At the MACE-MPA-0 (machine-learned potential) level, BaZnAsI (Pmm2) shows a conventional cell volume (Z = 1) of 160.2 Å³.
According to r²SCAN, PtBeSi3 (P3m1) has a conventional cell volume (Z = 1) of 85.60 Å³.
At the GGA-PBEsol level, Ni shows a conventional cell volume (4 atoms) of 41.52 Å³.
According to AM05, body-centered cubic Pd has a conventional cell volume (2 atoms) of 29.13 Å³.
At the HSE level, LaAuSb2 (P4/nmm) shows a conventional cell volume (Z = 2) of 209.1 Å³ and a volume per atom of 26.14 Å³.
At the GGA-PBEsol level, AlGaSiO5 (Cmc21) shows a conventional cell volume (Z = 4) of 310.1 Å³.
At the HSE level, La2Au4AgSn3 (P-4m2) shows a conventional cell volume (10 atoms) of 238.4 Å³.
At the r²SCAN level, Ta2WCu (P4/mmm) shows a conventional cell volume (4 atoms) of 63.70 Å³.
According to r²SCAN, ScTi2Ru (Immm) has a conventional cell volume of 137.8 Å³ and a number of atoms in the cell of 8.
According to DFT-LDA, Ca2BiTaO6 (I4/m) has a conventional cell volume of 270.6 Å³ and a number of atoms in the cell of 20.
At the HSEsol+SOC level, TiNbSb (I4/mmm) shows a conventional cell volume (12 atoms) of 224.9 Å³.
According to r²SCAN+D3(BJ), CaMg2NBi (P4/mmm) has a conventional cell volume (Z = 1) of 94.29 Å³.